Calculated properties

## Sc₂ZnAl₃ (R3̄m)
GGA-PBEsol results
conventional cell volume (hexagonal axes, Z = 3): 311.5 Å³

## Sc2Cl3 (C2/m)
r2SCAN+rVV10 results
unit-cell volume: 474.6 Å³
number of atoms in the cell: 20

## CrIrSe (Cmcm)
LDA results
volume of the unit cell: 203.2 Å³
number of atoms in the cell: 12

## CsTlNb₂O₇ (P4/mmm)
GGA-PBEsol results
unit cell volume (11 atoms): 169.7 Å³
volume per atom: 15.42 Å³

## Ti₄N₃ (I4/mmm)
PET-MAD-S 1.6 (machine-learned potential) results
unit cell volume: 150.0 Å³
number of formula units Z: 2

## CaBiO2Br (P21/m)
r2SCAN+rVV10 results
unit cell volume (10 atoms): 206.9 Å³

## Sn₂O₃ (ditin trioxide) (R3̄)
optB86b-vdW results
unit cell volume (hexagonal axes): 513.9 Å³
number of atoms in the cell: 30

## SiPtO₄ (I4₁md)
HSE results
unit cell volume: 222.2 Å³
number of formula units Z: 4
volume per atom: 9.257 Å³

## MgCdCu₃Al (P6₃mc)
WC results
cell volume (12 atoms): 172.0 Å³

## Nb₂MoSi₂ (P4/mbm)
HSE results
volume of the conventional unit cell (Z = 2): 151.4 Å³

## Li₂ClF (P4/mmm)
GGA-PBEsol results
unit-cell volume: 50.62 Å³
number of atoms in the cell: 4
volume per atom: 12.65 Å³

## Sr₂HfZrO₆ (I4/m)
GGA-PBE results
cell volume: 280.8 Å³
number of formula units Z: 2

## Sr₂YO₃ (C2/m)
HISS results
volume of the unit cell (12 atoms): 186.8 Å³

## Nb3Sb (Pm-3n)
r²SCAN results
unit cell volume (8 atoms): 147.2 Å³
volume per atom: 18.41 Å³

## PrZn₃MnN₄ (P2₁/m)
r²SCAN results
unit cell volume (18 atoms): 229.9 Å³

## Al₈Se₇S (Pm)
r2SCAN+D3(BJ) results
unit-cell volume: 391.3 Å³
number of formula units Z: 1

## Fr2NaAlF6 (Fm-3m)
r²SCAN results
unit cell volume (Z = 4): 673.3 Å³
volume per atom: 16.83 Å³

## dicesium tin hexaiodide double perovskite
r²SCAN results
unit cell volume (Z = 4): 1659 Å³

## K₂U₃Te₄O₁₈ (P1̄)
r2SCAN+rVV10 results
unit-cell volume (27 atoms): 419.6 Å³

## double perovskite Ca₂CrOsO₆
r2SCAN+U results
conventional cell volume: 223.2 Å³
number of formula units Z: 2

## CuPt-type Ga₂AsSb
r²SCAN results
unit cell volume (hexagonal axes): 309.5 Å³
number of formula units Z: 3

## Pb₂NbO₂(SeO₃)₂Cl (P2₁)
rev-vdW-DF2 results
unit cell volume (28 atoms): 464.0 Å³

## ordered Mg₀.₅Hg₀.₅I (R3̄m)
r2SCAN+rVV10 results
volume of the conventional unit cell (hexagonal axes, 12 atoms): 481.2 Å³
volume per atom: 40.10 Å³

## NH6AsO4 (I-42d)
vdW-DF-cx results
volume of the unit cell (Z = 4): 453.6 Å³
volume per atom: 9.450 Å³

## ScNaS₂O₈ (C2/m)
GGA-PBEsol results
unit cell volume: 318.3 Å³
number of atoms in the cell: 24

## MgAl₂TiO₆ (Pna2₁)
r²SCAN results
unit cell volume (40 atoms): 390.8 Å³
volume per atom: 9.770 Å³

## TiNbN₂ (R3̄m)
rev-vdW-DF2 results
unit cell volume (hexagonal axes, Z = 3): 122.1 Å³
volume per atom: 10.18 Å³

## Mg3Hf2Ta2S8 (P2/m)
GGA-PBEsol results
unit cell volume: 259.1 Å³
number of atoms in the cell: 15

## Ti₂PdAs₂ (P6₃/mmc)
r²SCAN results
volume of the unit cell: 168.5 Å³
number of atoms in the cell: 10
volume per atom: 16.85 Å³

## LaYGaAl (Amm2)
HSE results
conventional cell volume (Z = 2): 216.7 Å³

## CaSnTe₂ (P4/mmm)
LDA results
unit cell volume: 123.6 Å³
number of formula units Z: 1

## Cd₂SSe (P3m1)
PET-MAD-S 1.6 (machine-learned potential) results
unit-cell volume: 216.2 Å³
number of formula units Z: 2